Simulation summary

crystal; space group; functional; remark; result
BiHgCsBr3Cl3; #1; r²SCAN; -; "unit-cell volume 357.1 Å³; number of formula units Z 1"
Ba24LaO25; R-3m; r²SCAN; -; "conventional cell volume (hexagonal axes, Z = 3) 3162 Å³; volume per atom 21.08 Å³"
Zn3S2Se; #44; GGA-PBEsol; -; "volume of the unit cell 242.5 Å³; number of atoms in the cell 12; volume per atom 20.21 Å³"
Sn2Pb2Se2STe; #8; r²SCAN+rVV10; -; "unit cell volume 456.6 Å³; number of atoms in the cell 16"
V3BiPb3O12; #9; vdW-DF2; -; unit-cell volume (Z = 4) 1368 Å³
Zr3Sc2O9; #12; r²SCAN+rVV10; -; "unit-cell volume 755.4 Å³; number of formula units Z 4"
Mg3HgTe4; #215; GGA-PBEsol; -; unit cell volume (8 atoms) 269.0 Å³
Pt4Se3S; #121; GGA-PBEsol; -; "volume of the unit cell 328.2 Å³; number of formula units Z 2"
titanium(IV) oxide; #62; GGA-PBE; -; "unit cell volume 204.0 Å³; number of atoms in the cell 12; volume per atom 17.00 Å³"
CdBa2H6; #164; r²SCAN; -; "volume of the conventional unit cell 131.1 Å³; number of atoms in the cell 9; volume per atom 14.56 Å³"
Mn12La; #139; r²SCAN; doubtful; "conventional cell volume 424.1 Å³; number of formula units Z 2"
Ti2SiMoC4; #12; GGA-PBEsol; -; "unit cell volume (16 atoms) 153.4 Å³; volume per atom 9.589 Å³"